{"compound": "Nb2WSe2S4", "space_group": "Cm", "method": "r²SCAN+rVV10", "stiffness matrix element C46 [GPa]": 0.7}
{"compound": "C16H20Cl2CuN8O6", "space_group": "P-1", "method": "r²SCAN+rVV10", "stiffness matrix element C44 [GPa]": 19.1, "stiffness matrix element C55 [GPa]": 13.9, "stiffness matrix element C66 [GPa]": 11.5, "stiffness matrix element C14 [GPa]": 4.7, "stiffness matrix element C15 [GPa]": 6.0, "stiffness matrix element C16 [GPa]": -0.3}